## SrHg2As2 [P-3m1]
r2SCAN results
volume of the conventional unit cell (Z = 1): 131.9 Å³
volume per atom: 26.38 Å³

## Sb(TeO<sub>3</sub>)I [R32]
r2SCAN results
unit cell volume (hexagonal axes): 882.4 Å³
number of formula units Z: 6

## niobium oxynitride (NbON) [I4<sub>1</sub>md]
optB86b-vdW results
unit cell volume: 158.3 Å³
number of atoms in the cell: 12
volume per atom: 13.19 Å³

## Zn<sub>3</sub>CdGa<sub>2</sub>P<sub>2</sub>N<sub>8</sub> [P1]
HISS results
unit cell volume: 173.6 Å³
number of atoms in the cell: 16

## PbZnSeTe [P2/m]
r2SCAN results
unit cell volume (8 atoms): 211.4 Å³
volume per atom: 26.42 Å³

## GaAl<sub>6</sub>Sb<sub>4</sub>As<sub>3</sub> [R3m]
PET-MAD-S 1.6 (machine-learned potential) results
volume of the unit cell (hexagonal axes, Z = 3): 1114 Å³

## TaOI<sub>2</sub>Br [Cm]
r2SCAN+rVV10 results
volume of the unit cell (Z = 4): 591.6 Å³

## Ti<sub>2</sub>Cu<sub>3</sub>Ni [Cmmm]
r2SCAN results
conventional cell volume (Z = 2): 155.2 Å³

## TaMo<sub>3</sub>B<sub>2</sub>C<sub>2</sub> [Amm2]
r2SCAN results
unit cell volume: 168.3 Å³
number of atoms in the cell: 16

## PbCd<sub>3</sub>Se<sub>2</sub>S<sub>2</sub> [C2]
MS1 results
unit cell volume: 473.2 Å³
number of atoms in the cell: 16

## hcp scandium [P6<sub>3</sub>/mmc]
r2SCAN results
conventional cell volume: 49.82 Å³
number of atoms in the cell: 2

## TiAl3-type Pd<sub>3</sub>In [I4/mmm]
optB88-vdW results
unit cell volume (8 atoms): 132.6 Å³

## tetragonal tungsten trioxide [P4/nmm]
r2SCAN results
unit cell volume: 111.5 Å³
number of atoms in the cell: 8

## MnFeCo<sub>6</sub> [Fm-3m]
PET-OMat-S (machine-learned potential) results
unit cell volume (Z = 4): 352.9 Å³
volume per atom: 11.03 Å³

## CdLa<sub>2</sub>N<sub>2</sub> [I4/mmm]
PBEsol results
unit cell volume: 188.6 Å³
number of atoms in the cell: 10

## RbK2Ag3As2 [R-3m]
r2SCAN+rVV10 results
unit-cell volume (hexagonal axes): 656.9 Å³
number of formula units Z: 3
volume per atom: 27.37 Å³

## Sc<sub>6</sub>Ni<sub>8</sub>Zn<sub>15</sub> [Fm-3m]
r2SCAN results
unit cell volume: 1670 Å³
number of formula units Z: 4

## SrCd<sub>3</sub>O<sub>4</sub> [Cmmm]
r2SCAN results
conventional cell volume (Z = 2): 222.9 Å³

## TbCoC [P4<sub>2</sub>/mmc]
r2SCAN results
cell volume V (Z = 2): 92.16 Å³
volume per atom: 15.36 Å³

## CsRbCu<sub>2</sub>Hf<sub>2</sub>N<sub>4</sub> [I-42m]
PBE results
unit-cell volume: 388.4 Å³
number of formula units Z: 2

## LuSbSe [I4/mmm]
optB88-vdW results
volume of the conventional unit cell (12 atoms): 301.4 Å³
volume per atom: 25.12 Å³

## beta-tin
PBEsol results
cell volume: 107.4 Å³
number of atoms in the cell: 4
volume per atom: 26.86 Å³

## YZr<sub>2</sub>N<sub>3</sub> [P-3m1]
PBEsol results
cell volume V: 225.4 Å³
number of atoms in the cell: 18

## MgPd<sub>5</sub> [P-62m]
r2SCAN results
unit cell volume: 90.77 Å³
number of formula units Z: 1

## KYGa2Sb2 [Pmm2]
PBE results
cell volume (Z = 1): 177.6 Å³
volume per atom: 29.60 Å³

## Rb3UTaO7 [Cmcm]
r2SCAN results
volume of the unit cell (48 atoms): 795.8 Å³

## Rb<sub>2</sub>KNpCl<sub>6</sub> [P2<sub>1</sub>/c]
r2SCAN+rVV10 results
volume of the unit cell (20 atoms): 658.6 Å³

## Ti<sub>2</sub>TaW [Imma]
r2SCAN results
unit cell volume: 272.5 Å³
number of formula units Z: 4
volume per atom: 17.03 Å³

## C15 TaV2 [Fd-3m]
SCAN results
unit cell volume: 352.3 Å³
number of formula units Z: 8

## ScInO<sub>3</sub> [Pmn2<sub>1</sub>]
MACE-MPA-0 (machine-learned potential) results
unit cell volume: 232.8 Å³
number of formula units Z: 4

## vanadium sesquioxide (V<sub>2</sub>O<sub>3</sub>) [C2/m]
r2SCAN+U results
unit cell volume: 551.2 Å³
number of formula units Z: 8

## BaIn<sub>2</sub>Ge<sub>6</sub> [P2/m]
r2SCAN results
cell volume V: 236.9 Å³
number of atoms in the cell: 9